monoclinic B2H2F8 [C2/m] / r2SCAN+rVV10 / net magnetic moment μ 0.00 Bohr magnetons per atom
FeNiPd14 [Amm2] / r2SCAN / net magnetic moment μ 0.58 Bohr magnetons per atom
monoclinic CrMgAs2O7 [P2_1/c] / r2SCAN+U / net magnetic moment μ 0.00 Bohr magnetons per atom
triclinic Cr2Cd2O7 [P-1] / r2SCAN+U / net magnetic moment μ 0.18 Bohr magnetons per atom
triclinic InPuO6H2 [P-1] / r2SCAN+U / net magnetic moment μ 0.00 Bohr magnetons per atom
monoclinic MoZr3N5 [P2_1/m] / r2SCAN+rVV10 / net magnetic moment μ 0.00 Bohr magnetons per atom
EuPuF6 [R-3m] / r2SCAN+U / net magnetic moment μ 1.38 Bohr magnetons per atom
tetragonal TiPb2Si2O8 [P4bm] / r2SCAN / net magnetic moment μ 0.00 Bohr magnetons per atom
hexagonal ZnPtTi [P-62m] / r2SCAN / net magnetic moment μ 0.17 Bohr magnetons per atom
Cs2KThAt6 [P4/mmm] / r2SCAN+rVV10 / net magnetic moment μ 0.10 Bohr magnetons per atom
monoclinic V3RuIn12O28 [Cm] / r2SCAN / net magnetic moment μ 0.00 Bohr magnetons per atom
hexagonal Ga2Rh3Ba [P6/mmm] / r2SCAN / net magnetic moment μ 0.00 Bohr magnetons per atom
cubic Cd8Te7Se [F-43m] / r2SCAN+rVV10 / net magnetic moment μ 0.00 Bohr magnetons per atom
Co2PtNi3Al6 [P2/m] / r2SCAN / net magnetic moment μ 0.18 Bohr magnetons per atom
orthorhombic Nb2Sr3As4 [Pmc2_1] / r2SCAN / net magnetic moment μ 0.00 Bohr magnetons per atom
In2V2O7 [Fd-3m] / HSE06 / net magnetic moment μ 0.18 Bohr magnetons per atom